formula, symmetry, theory, unit cell volume [Å³], number of atoms in the cell, volume per atom [Å³]
rubidium cadmium antimonide RbCdSb, P6_3/mmc, PBEsol+D3(BJ), 200.6, 6, 33.43